DFT (LDA) gives antifluorite magnesium germanide [#225] (remark: without LO-TO splitting) a highest-frequency Γ mode without LO–TO splitting of 258 cm-1.